{"formula": "AuPd2La", "sg": "P4/mmm", "xc": "DFT (PBEsol)", "volume of the conventional unit cell (4 atoms) [Å³]": 75.13}
{"formula": "MoWSe4", "sg": "P-3m1", "xc": "DFT (LDA)", "volume of the conventional unit cell [Å³]": 237.8, "number of formula units Z": 2}
{"formula": "AlGa2P3", "sg": "Imm2", "xc": "GFN1-xTB (tight binding)", "volume of the conventional unit cell [Å³]": 265.1, "number of formula units Z": 2}
{"formula": "L12 Al3Ti", "sg": "Pm-3m", "xc": "DFT (LDA)", "volume of the conventional unit cell (4 atoms) [Å³]": 59.23, "volume per atom [Å³]": 14.81}
{"formula": "TiZrSi2", "sg": "Pmn21", "xc": "PET-MAD-S 1.6 (machine-learned potential)", "volume of the conventional unit cell [Å³]": 130.2, "number of atoms in the cell": 8}
{"formula": "HfS2", "sg": "P63mc", "xc": "SevenNet-l3i5+D3(BJ) (machine-learned potential)", "volume of the conventional unit cell [Å³]": 131.5, "number of formula units Z": 2}
{"formula": "PtPd15", "sg": "P-6m2", "xc": "LAK", "volume of the conventional unit cell [Å³]": 262.3, "number of atoms in the cell": 16}
{"formula": "HfCo2Si2", "sg": "I4/mmm", "xc": "DFT (PBEsol)", "volume of the conventional unit cell (10 atoms) [Å³]": 129.6}
{"formula": "LiGeNO", "sg": "Pca21", "xc": "MACE-MPA-0 (machine-learned potential)", "volume of the conventional unit cell (16 atoms) [Å³]": 181.7}
{"formula": "CsNb3SnSb2", "sg": "C2/m", "xc": "r2SCAN+rVV10", "volume of the conventional unit cell (Z = 4) [Å³]": 752.9}
{"formula": "SnAlGaLiSb", "sg": "R3m", "xc": "r2SCAN+rVV10", "volume of the conventional unit cell (hexagonal axes, 15 atoms) [Å³]": 365.6}
{"formula": "PdYLiSi", "sg": "F-43m", "xc": "DFT (LDA)", "volume of the conventional unit cell [Å³]": 253.0, "number of formula units Z": 4}
{"formula": "Cr3TiC2N2", "sg": "C2/m", "xc": "hybrid DFT (HSE06)", "volume of the conventional unit cell (Z = 2) [Å³]": 134.8}
{"formula": "Na2K2OSe", "sg": "P4mm", "xc": "vdW-DF-cx", "volume of the conventional unit cell (Z = 1) [Å³]": 136.4, "volume per atom [Å³]": 22.73}
{"formula": "InTeI", "sg": "P21/c", "xc": "rev-vdW-DF2", "volume of the conventional unit cell (Z = 4) [Å³]": 467.0}
{"formula": "SrLa2S2F4", "sg": "I4/mmm", "xc": "r2SCAN+rVV10", "volume of the conventional unit cell [Å³]": 321.7, "number of atoms in the cell": 18, "volume per atom [Å³]": 17.87}
{"formula": "Nb2NaScO7", "sg": "C2", "xc": "DFT (PBEsol)", "volume of the conventional unit cell [Å³]": 318.4, "number of atoms in the cell": 22}
{"formula": "V4WC4O", "sg": "R-3m", "xc": "PET-MAD-S 1.6 (machine-learned potential)", "volume of the conventional unit cell (hexagonal axes) [Å³]": 279.5, "number of atoms in the cell": 30}
{"formula": "AlTa4C3", "sg": "P63/mmc", "xc": "DFT (PBE)", "volume of the conventional unit cell [Å³]": 206.7, "number of atoms in the cell": 16}
{"formula": "VAuS2", "sg": "R3m", "xc": "DFT (r2SCAN)", "volume of the conventional unit cell (hexagonal axes) [Å³]": 659.9, "number of formula units Z": 9}
{"formula": "Ti4CN", "sg": "I-4m2", "xc": "PET-OMAD-S (machine-learned potential)", "volume of the conventional unit cell [Å³]": 152.9, "number of formula units Z": 2}
{"formula": "BeLiKTe2", "sg": "I-4m2", "xc": "r2SCAN+rVV10", "volume of the conventional unit cell [Å³]": 258.0, "number of formula units Z": 2, "volume per atom [Å³]": 25.80}
{"formula": "delafossite CoAgO2", "sg": "R-3m", "xc": "DFT (r2SCAN)", "volume of the conventional unit cell (hexagonal axes) [Å³]": 130.4, "number of formula units Z": 3, "volume per atom [Å³]": 10.87}
{"formula": "AuScBaTe3", "sg": "P21/m", "xc": "PET-OMAD-S (machine-learned potential)", "volume of the conventional unit cell [Å³]": 356.8, "number of atoms in the cell": 12}
{"formula": "Pt3CuSn", "sg": "C2/c", "xc": "DFT (r2SCAN)", "volume of the conventional unit cell (20 atoms) [Å³]": 311.2}
{"formula": "ZnMn", "sg": "Pm-3m", "xc": "DFT (PBEsol)", "remark": "not the ground state", "volume of the conventional unit cell [Å³]": 26.11, "number of formula units Z": 1, "volume per atom [Å³]": 13.05}
{"formula": "CuAg7", "sg": "P4/mmm", "xc": "DFT (r2SCAN)", "volume of the conventional unit cell (Z = 1) [Å³]": 132.6, "volume per atom [Å³]": 16.57}
{"formula": "AgSbTe", "sg": "C2/m", "xc": "r2SCAN+D4+SOC", "volume of the conventional unit cell [Å³]": 338.0, "number of atoms in the cell": 12}
{"formula": "SiMoN2", "sg": "P63/mmc", "xc": "DFT (PBEsol)", "volume of the conventional unit cell [Å³]": 71.11, "number of formula units Z": 2, "volume per atom [Å³]": 8.888}
{"formula": "PdAu", "sg": "R-3m", "xc": "SevenNet-l3i5 (machine-learned potential)", "volume of the conventional unit cell (hexagonal axes) [Å³]": 100.6, "number of formula units Z": 3}
{"formula": "V4CuMn3O12", "sg": "R-3", "xc": "PBE+U", "volume of the conventional unit cell (hexagonal axes) [Å³]": 625.8, "number of atoms in the cell": 60}
{"formula": "CuAu-ordered AlGaAs2", "xc": "WC", "volume of the conventional unit cell [Å³]": 91.40, "number of atoms in the cell": 4}